Calculated properties

[derived from HSE06, and from the study of self-trapping (r2SCAN, with the carrier's self-interaction removed), with any spin-orbit correction] pyrochlore Nb2Ca2O7: theoretical E_g (incl. any SOC shift) − small electron polaron level depth = 2.13 eV
[derived from HSE06, and from the study of self-trapping (r2SCAN, with the carrier's self-interaction removed), with any spin-orbit correction] Sr3GeO5 (I4cm): theoretical E_g (incl. any SOC shift) − small electron polaron level depth = 1.79 eV